Calculated properties

At the r2SCAN+rVV10 level, trigonal KPbScBr6 [P-31c] shows a unit cell volume of 627.1 Å³ and a number of formula units Z of 2. At the PBE0 level, rhombohedral LiAc2TaO6 [R-3] shows a unit cell volume (hexagonal axes, 30 atoms) of 397.5 Å³. According to r²SCAN, orthorhombic KPd5Ge3 [Cmcm] has a unit cell volume of 669.6 Å³ and a number of atoms in the cell of 36. According to GGA-PBEsol, monoclinic Sr2CaLaTe4 [P2/m] has a unit cell volume (Z = 1) of 269.4 Å³. At the PET-MAD-S 1.6 (machine-learned potential) level, orthorhombic Nb3Ga4 [Immm] shows a unit cell volume of 230.3 Å³ and a number of atoms in the cell of 14. At the PET-MAD-S 1.6 (machine-learned potential) level, rhombohedral ScInN2 [R3m] shows a unit cell volume (hexagonal axes) of 181.0 Å³ and a number of formula units Z of 3. At the r2SCAN+rVV10 level, monoclinic CaSbS2I [C2/m] shows a unit cell volume of 566.0 Å³, a number of atoms in the cell of 20 and a volume per atom of 28.30 Å³. According to mBEEF, tetragonal mercury selenogallate (HgGa2Se4) [P-42m] has a unit cell volume of 185.4 Å³ and a number of atoms in the cell of 7. At the r²SCAN level, FeCo6Al3 [P21/m] shows a unit cell volume of 229.2 Å³ and a number of formula units Z of 2. At the SevenNet-0 (machine-learned potential) level, orthorhombic Hf5TiSn2Ge [Amm2] shows a unit cell volume (Z = 2) of 377.0 Å³ and a volume per atom of 20.95 Å³. According to BLYP, tetragonal YSc2InAs [P4/mmm] has a unit cell volume of 140.6 Å³ and a number of atoms in the cell of 5. According to GGA-PBEsol, cubic FeNi7 [Fm-3m] has a unit cell volume of 335.9 Å³ and a number of atoms in the cell of 32. At the r²SCAN level, InGaN2 [P-6m2] shows a unit cell volume of 52.71 Å³, a number of formula units Z of 1 and a volume per atom of 13.18 Å³. According to PET-OMAD-S (machine-learned potential), trigonal YSc2Al3N6 [P3m1] has a unit cell volume of 122.6 Å³, a number of atoms in the cell of 12 and a volume per atom of 10.21 Å³. According to r²SCAN, rhombohedral NaHfZrTe3 [R3m] has a unit cell volume (hexagonal axes) of 470.7 Å³, a number of formula units Z of 3 and a volume per atom of 26.15 Å³. According to r2SCAN+rVV10, rhombohedral TlSrSeI [R3m] has a unit cell volume (hexagonal axes, Z = 3) of 437.6 Å³. According to DFT-LDA, monoclinic Na2SnZrSe4 [P2/m] has a unit cell volume of 188.9 Å³, a number of atoms in the cell of 8 and a volume per atom of 23.62 Å³. At the MACE-MPA-0+D3(BJ) (machine-learned potential) level, WMo2S6 [Cm] shows a unit cell volume (Z = 2) of 316.8 Å³. At the r2SCAN+rVV10 level, hexagonal Hf9Mo4B [P63/mmc] shows a unit cell volume (Z = 2) of 530.3 Å³ and a volume per atom of 18.94 Å³. According to BLYP, orthorhombic trilithium tantalate (Li3TaO4) [Pmn21] has a unit cell volume of 194.7 Å³ and a number of atoms in the cell of 16. According to r2SCAN+U, trigonal Bi2FeO6 [P321] has a unit cell volume of 348.8 Å³, a number of atoms in the cell of 27 and a volume per atom of 12.92 Å³. At the PET-OMAD-S (machine-learned potential) level, monoclinic GaAl3InSb5 [Cm] shows a unit cell volume of 600.0 Å³ and a number of formula units Z of 2. According to r²SCAN, rhombohedral Li6Ni2CuN3 [R-3] has a unit cell volume (hexagonal axes) of 382.0 Å³ and a number of formula units Z of 3. According to GGA-PBE, triclinic La6OsI10 [P-1] has a unit cell volume (Z = 1) of 770.4 Å³ and a volume per atom of 45.32 Å³.